{"formula": "NbFeAs", "sg": "P-62m", "xc": "r2SCAN meta-GGA", "remark": "not the ground state; doubtful: it relaxed to a cell whose proportions differ from the given one's by over 8%", "net magnetic moment [μB/formula unit]": 2.42}
{"formula": "Fe₂Zn₂OS₃", "sg": "C222", "xc": "HSE06 hybrid DFT", "total spin moment [μB/formula unit]": 0.00}
{"formula": "Pb₂InNpBr₈", "sg": "P2/m", "xc": "r2SCAN+U", "magnetic moment [μB/formula unit]": 4.00}
{"formula": "FeNi₂Ag", "sg": "R3̄m", "xc": "PBEsol+SOC", "remark": "another spin order may be lower", "magnetic moment [μB per formula unit]": 3.88}
{"formula": "ScInTe₂", "sg": "R3̄m", "xc": "r2SCAN meta-GGA", "magnetic moment [μB per formula unit]": 0.00}
{"formula": "LiBe₂AlS₄", "sg": "I4̄2m", "xc": "r2SCAN meta-GGA", "total magnetic moment per formula unit [μB]": 0.00}
{"formula": "Co2PtRh12", "sg": "I4/m", "xc": "HSE06 hybrid DFT", "remark": "another spin order may be lower", "total spin moment per formula unit [μB]": 8.17}
{"formula": "IrOF₄", "sg": "P3̄c1", "xc": "r2SCAN meta-GGA", "remark": "the magnetic order is undecided", "total spin moment [μB per formula unit]": 0.00}